Calculated properties

When BaGe7P12 in R-3 is calculated with r²SCAN with spin–orbit coupling (remark: The undoped crystal's own electrons and holes change the coefficient by 10 μV/K or more up to 10¹⁸ per cm³ at 900 K, and the second set's often at heavier doping and lower temperature too. Those values hang on the gap, and on giving electrons and holes the same relaxation time. r2SCAN usually makes a gap too narrow. HSE06 gives these bands a gap of 1.62 eV), the relaxation-time-normalized electrical conductivity of the undoped crystal parallel to the a axis at 900 K is 0.0056 ×10¹⁸ per Ω m s and the conductivity-to-relaxation-time ratio (undoped, c direction, 900 K) is 0.0094 ×10¹⁸ per Ω m s.
We ran HSE06 with spin–orbit coupling on Ba$_{4}$RhSbO$_{8}$ in Cmmm, #65 and found that its intrinsic conductivity normalised by the relaxation time τ at 900 K is 0.00015 ×10¹⁸ per Ω m s.
We ran r²SCAN with spin–orbit coupling on Bi$_{3}$ScO$_{7}$ in C222$_{1}$, #20 (remark: The undoped crystal's own electrons and holes change the coefficient by 10 μV/K or more up to 10²⁰ per cm³ at 300 K, up to 10²¹ at 600 K and up to 10²¹ at 900 K, and the second set's often at heavier doping and lower temperature too. Those values, of which some even have their sign reversed, hang on the overlap, and on giving electrons and holes the same relaxation time. r2SCAN can close a real gap. HSE06 gives these bands a gap of 0.12 eV) and found that its relaxation-time-normalized electrical conductivity of the undoped crystal parallel to the a axis at 300 K is 12 ×10¹⁸ per Ω m s, its relaxation-time-normalized electrical conductivity of the undoped crystal parallel to the a axis at 600 K is 20 ×10¹⁸ per Ω m s, its relaxation-time-normalized electrical conductivity of the undoped crystal parallel to the a axis at 900 K is 29 ×10¹⁸ per Ω m s, its intrinsic electrical conductivity in the b direction divided by the relaxation time at 300 K is 3.8 ×10¹⁸ per Ω m s, its intrinsic electrical conductivity in the b direction divided by the relaxation time at 600 K is 6.2 ×10¹⁸ per Ω m s and its intrinsic electrical conductivity in the b direction divided by the relaxation time at 900 K is 8.4 ×10¹⁸ per Ω m s.
We ran r²SCAN with spin–orbit coupling on 6H-zinc monoselenide in P6$_{3}$mc, #186 and found that its relaxation-time-normalized electrical conductivity of the undoped crystal parallel to the a axis at 900 K is 7.7e-05 ×10¹⁸ per Ω m s and its conductivity-to-relaxation-time ratio (undoped, c direction, 900 K) is 8e-05 ×10¹⁸ per Ω m s.
We ran r²SCAN with spin–orbit coupling on LaAgSb2 in P4/nmm (remark: The undoped crystal's own electrons and holes change the coefficient by 10 μV/K or more up to 10²¹ per cm³ at 300 K, up to 10²¹ at 600 K and up to 10²¹ at 900 K, and the second set's often at heavier doping and lower temperature too. Those values, of which some even have their sign reversed, hang on the overlap, and on giving electrons and holes the same relaxation time. r2SCAN can close a real gap) and found that its relaxation-time-normalized electrical conductivity of the undoped crystal parallel to the a axis at 300 K is 510 ×10¹⁸ per Ω m s, its relaxation-time-normalized electrical conductivity of the undoped crystal parallel to the a axis at 600 K is 490 ×10¹⁸ per Ω m s, its relaxation-time-normalized electrical conductivity of the undoped crystal parallel to the a axis at 900 K is 490 ×10¹⁸ per Ω m s and its conductivity-to-relaxation-time ratio (undoped, c direction, 300 K) is 20 ×10¹⁸ per Ω m s.
We ran HSE06 with spin–orbit coupling on Pb$_{2}$Se$_{5}$ in P1, #1 and found that its intrinsic conductivity normalised by the relaxation time τ at 300 K is 2.1e-05 ×10¹⁸ per Ω m s, its intrinsic conductivity normalised by the relaxation time τ at 600 K is 0.023 ×10¹⁸ per Ω m s and its intrinsic conductivity normalised by the relaxation time τ at 900 K is 0.33 ×10¹⁸ per Ω m s.
When MgPd$_{2}$PtO$_{6}$ in Cmmm, #65 is calculated with r²SCAN with spin–orbit coupling (remark: The undoped crystal's own electrons and holes change the coefficient by 10 μV/K or more up to 10²⁰ per cm³ at 300 K, up to 10²⁰ at 600 K and up to 10²¹ at 900 K, and the second set's often at heavier doping and lower temperature too. Those values hang on the gap, and on giving electrons and holes the same relaxation time. r2SCAN usually makes a gap too narrow. HSE06 gives these bands a gap of 0.32 eV), the intrinsic conductivity normalised by the relaxation time τ at 300 K is 3.4 ×10¹⁸ per Ω m s, the intrinsic conductivity normalised by the relaxation time τ at 600 K is 12 ×10¹⁸ per Ω m s and the intrinsic conductivity normalised by the relaxation time τ at 900 K is 22 ×10¹⁸ per Ω m s.
We ran HSE06 with spin–orbit coupling on Ge$_{3}$Te$_{2}$Se in P-3m1, #164 and found that its relaxation-time-normalized electrical conductivity of the undoped crystal parallel to the a axis at 600 K is 0.41 ×10¹⁸ per Ω m s, its relaxation-time-normalized electrical conductivity of the undoped crystal parallel to the a axis at 900 K is 2.6 ×10¹⁸ per Ω m s and its conductivity-to-relaxation-time ratio (undoped, c direction, 900 K) is 2.4 ×10¹⁸ per Ω m s.